DFT results

r²SCAN+rVV10 predicts that LiSc2HfO2N2 (#166) has a width of the clear window above the lowest plasmon of 1.06 eV, a width of the hyperbolic range of photon energy of 1.20 eV, a chroma C* of 34, a lightness L* of 68, a redness a* of -1 and a yellowness b* of 34.